Computed values

Crystal	Symmetry	Case	Functional	Remark	Effective mass of electrons [m_0]
Al₂GaN₄Y	#111	-	GGA-PBEsol	-	0.23
F₅KPd₂	#62	-	r²SCAN	-	12.00
CaFeOTe	#63	-	GGA-PBEsol	doubtful	2.32
Br₄FeI₃	#44	-	r2SCAN+U+rVV10	-	4.80
NiSe₃Sn	#12	-	vdW-DF	-	0.44
CaO₇Si₂V	#5	-	r2SCAN+U	-	8.20
Li2CdCl2Br2	Cmmm	-	PBEsol+D3(BJ)	-	0.29
NiSbO4	Imma	-	r2SCAN+U	-	3.00
GaInMgO₄	#160	under biaxial strain of -0.8% in the (0001) plane	LDA	-	0.26
F₆GaMgTl	#74	-	r²SCAN	-	2.20
Li₂Rb₂Se₄Zr	#21	-	GGA-PBEsol	-	1.06
FH₄K₅	#71	-	GGA-PBEsol	-	0.64
O₈Pb₅Sr₃	#107	fixed Ba₃Pb₅O₈ cell	HSE	-	0.85
Ag₂BaMgO₈V₂	#147	-	TASK	doubtful	4.59
Ga₂SSe	#8	-	rev-vdW-DF2	-	0.27
Tl2SiF6	Fm-3m	-	r²SCAN	-	0.55
C₁₆H₃₈N₄O₄	#2	-	r2SCAN+rVV10	-	2.90
Mg₃O₄V	#13	-	GGA-PBEsol	-	0.37
C₃₄H₂₈CaN₂O₈P₂	#5	-	r2SCAN+rVV10	-	5.50
Ba₂Se₇SrTh	#44	-	r2SCAN+rVV10	-	0.38
ZnSb2H4F16	P-1	-	r2SCAN+rVV10	-	0.82
CuF₆Ti	#139	-	r²SCAN	-	1.40
Mo2S2SeTe	Cm	-	HSE06+D3(BJ)	doubtful	0.49
O₅Sc₂Sr₂	#12	-	r²SCAN	-	0.93
CdN₂Si	#122	-	HSE	-	0.33
SmCoH6	R-3m	-	r²SCAN	-	0.67
CuNbO3	R-3	-	r²SCAN	-	3.10
BaAl4Te7	Pmn21	-	r2SCAN+rVV10	-	0.41
C₁₂H₁₆N₂O	#2	-	r2SCAN+rVV10	-	10.00
CaO₄SrTi	#107	-	r²SCAN	-	0.67
BiGdO₈V₂	#119	-	r²SCAN	-	1.60
C₄H₄O₄	#7	-	r2SCAN+rVV10	-	3.40